Computed values

formula & space group & method & result \\
\hline
orthorhombic ClFOPb2 & Cmme, no. 67 & r²SCAN & highest phonon frequency 472 cm-1; highest longitudinal phonon frequency at gamma 463 cm-1; mean phonon frequency 167 cm-1; Debye temperature of the mean phonon frequency 320 K; widest phonon gap 0 cm-1; zero point energy 31.0 meV/atom \\
monoclinic C14H8CuN8 & Cc, no. 9 & r²SCAN+rVV10 & effective density of valence states at 300 K 3e+20 per cm³; distance to the next valence band of its spin 0.02 eV; distance to the valence top of the other spin 0.24 eV \\